Simulation summary

We ran r2SCAN meta-GGA on Ce₂PrTbN₄ (No. 10) and found that its net magnetization M excluding the 4f moments of praseodymium and terbium is 0.00 μB per formula unit.